First-principles data

At the r2SCAN level, AgCrZrS4 [Imma] shows a highest phonon frequency of 372 cm-1, a mean phonon frequency of 208 cm-1, a Debye temperature of the mean phonon frequency of 400 K, a widest phonon gap of 0 cm-1, a zero point energy of 38.8 meV/atom and an isochoric specific heat at 298 K of 0.417 J/(g K).